Task: estimate the PBE result for Lu2MnS4 thiospinel.
Answer: unit cell volume 1302 Å³ and number of atoms in the cell 56

Task: estimate the rev-vdW-DF2 result for W3Se2Te4 (P-6m2).
Answer: unit cell volume (Z = 1) 221.0 Å³

Q: What does r2SCAN+rVV10 give for Y5Si2Bi2 (No. 64)?
A: The unit cell volume is 958.7 Å³ and the number of formula units Z is 4.

Task: estimate the PBEsol result for La2GaSn2Ge (No. 187).
Answer: unit cell volume (Z = 1) 154.4 Å³

Task: estimate the PBEsol result for zincblende aluminium antimonide.
Answer: unit cell volume 233.4 Å³ and number of atoms in the cell 8

Q: What does r2SCAN give for PtSbS (No. 31)?
A: The unit cell volume is 126.8 Å³ and the number of formula units Z is 2.

Q: What does PBEsol give for Eu2PtAu (Fm-3m)?
A: The unit cell volume (16 atoms) is 365.5 Å³.

Q: What does SevenNet-0 (machine-learned potential) give for Si2Al3 (No. 71) (remark: doubtful: it relaxed to a cell whose proportions differ from the given one's by over 8%)?
A: The unit cell volume is 158.3 Å³ and the number of formula units Z is 2.